Calculated properties

With SOGGA, we obtain for the point defect Pt_Co in Hg2CuTi-type Mn2CoGe (1 in 8) (remark: doubtful: it includes the strain energy of another functional's geometry) a substitutional energy of 0.32 eV.
Calculations on the point defect I_Se in a sheet of Sn2S3Se (1 in 6) with DFT-HSE06 (remark: doubtful: it includes the strain energy of another functional's geometry) yield a substitutional energy of 0.58 eV.
With PET-OMat-S (machine-learned potential), we obtain for the point defect Ge_N in cubic aluminum nitride (space group Fm-3m) (1 in 27) a substitutional energy of 10.94 eV.
With r²SCAN+rVV10, we obtain for the point defect Hf_Ti (site 1 of 7) in monoclinic Ti7WC6N2 (space group Pm) (1 in 14) a substitutional energy of 0.25 eV.
With DFT (LDA), we obtain for Cd substituting for Al in In2AlAs3 (space group Cm) (1 in 5) (remark: doubtful: it includes the strain energy of another functional's geometry) a substitutional energy of 1.31 eV.
Calculations on the point defect W_Bi in hexagonal Bi2Ge3O9 (space group P6_3/m) (1 in 4) with DFT-r2SCAN yield a substitutional energy of 2.26 eV.
Calculations on P substituting for O (site 1 of 6) in CoI2O6 (space group P21) (1 in 24) with MS0 (remark: doubtful: it includes the strain energy of another functional's geometry) yield a substitutional energy of 4.60 eV.
Calculations on the point defect I_Cl (12-fold site) in hexagonal Ba2SrCl6 (space group P-62m) (1 in 36) with DFT-r2SCAN yield a substitutional energy of 1.77 eV.
With r²SCAN+rVV10, we obtain for the point defect Pb_Bi in monoclinic BiIn3Se6 (space group P2_1/m) (1 in 4) a substitutional energy of 0.45 eV.
With r²SCAN+SOC, we obtain for the point defect Sb_P (next to 3 Mo and 3 Ta) in hexagonal TaNbMo4P6 (space group P-6m2) (1 in 18) (remark: doubtful: it includes the strain energy of another functional's geometry) a substitutional energy of 2.74 eV.
Calculations on the point defect Ti_Zr in tetragonal Zr2IrCo (space group P4/mmm) (1 in 16) with PET-OMat-S (machine-learned potential) (remark: not the ground state) yield a substitutional energy of 0.12 eV.
Calculations on the point defect Br_Te in tetragonal V2Te (space group P4/nmm) (1 in 8) with HSE06+D3(BJ) yield a substitutional energy of 0.20 eV.
With r²SCAN+D3(BJ), we obtain for the point defect Al_Cd in trigonal Mg2CdZnSe4 (space group P3m1) (1 in 4) a substitutional energy of 0.87 eV.
With r²SCAN+D3(BJ), we obtain for the point defect Se_As (next to 4 In) in triclinic In4Ga3As3Sb4 (space group P1) (1 in 6) (remark: doubtful) a substitutional energy of -0.04 eV.
Calculations on the point defect Zn_In in antiperovskite Ni3InN (1 in 8) with DFT-r2SCAN yield a substitutional energy of -0.14 eV.
With DFT-PBEsol, we obtain for the point defect Mn_Ti (site 2 of 2) in rhombohedral La4Ti3O12 (space group R-3) (1 in 6) a substitutional energy of 4.30 eV.
With DFT-r2SCAN, we obtain for the point defect Rh_Sc in NaCl-type scandium monoselenide (1 in 16) (remark: doubtful) a substitutional energy of 1.28 eV.
With r²SCAN+rVV10, we obtain for the point defect Ni_Zn in spinel zinc gallate (1 in 4) (remark: doubtful: the run may have ended in a false, metastable or unconverged electronic or spin state) a substitutional energy of 2.34 eV.
With rev-vdW-DF2, we obtain for the point defect C_Se (site 2 of 2) in 4Hb-tantalum diselenide (space group P6_3/mmc) (1 in 24) a substitutional energy of 2.86 eV.
Calculations on the point defect Hf_Mo in orthorhombic NbMo2Si6 (space group C222) (1 in 8) with DFT-PBEsol yield a substitutional energy of 0.07 eV.
With BEEF-vdW, we obtain for the point defect Se_Sn (6-fold site) in monoclinic tritin tetroxide (space group P2_1/c) (1 in 12) a substitutional energy of 4.47 eV.
Calculations on the point defect Ge_B (site 1 of 2) in orthorhombic zinc tetraborate (space group Cmcm) (1 in 16) with BLYP+D3 (remark: doubtful: it includes the strain energy of another functional's geometry) yield a substitutional energy of 5.96 eV.
Calculations on Pd substituting for Au (site 2 of 5) in TiAu9 (space group C2/m) (1 in 27) with GAM (remark: doubtful: it includes the strain energy of another functional's geometry) yield a substitutional energy of -0.45 eV.
Calculations on Pt substituting for Ag (next to 2 Ag, 4 Al and 6 Zn) in Ag3Zn4Al2 (space group C2/m) (1 in 12) with DFT-r2SCAN (remark: doubtful) yield a substitutional energy of -1.90 eV.
Calculations on Te substituting for As (next to 3 Al and 1 In) in In4Al3As7 (space group Imm2) (1 in 14) with DFT (LDA) (remark: doubtful: it includes the strain energy of another functional's geometry) yield a substitutional energy of 0.83 eV.
With mBEEF, we obtain for the point defect Pt_Rh (site 2 of 2) in monoclinic NbRh (space group P2/m) (1 in 12) (remark: doubtful: it includes the strain energy of another functional's geometry) a substitutional energy of -0.66 eV.
With DFT-HSE06, we obtain for the point defect Fe_Rh in cubic LiRhGa2 (space group Fm-3m) (1 in 8) a substitutional energy of 2.15 eV.
With DFT-HSE06, we obtain for Co substituting for Cr in Cr2B (space group I4/mcm) (1 in 16) a substitutional energy of -0.01 eV.
Calculations on the point defect P_S (site 2 of 2) in tetragonal Cd5OS4 (space group I-4m2) (1 in 12) with DFT-HSE06 yield a substitutional energy of 2.66 eV.
With DFT-HSE06, we obtain for the point defect Pt_Ti in L12 TiPd3 (1 in 8) (remark: doubtful: it includes the strain energy of another functional's geometry) a substitutional energy of 2.21 eV.
With DFT-r2SCAN, we obtain for the point defect B_P (8-fold site) in tetragonal NiZrP2 (space group P4/nmm) (1 in 16) a substitutional energy of 1.57 eV.
With DFT-PBEsol, we obtain for Ge substituting for Si (10-fold site) in Y5Si3 (space group Fmmm) (1 in 12) a substitutional energy of -0.33 eV.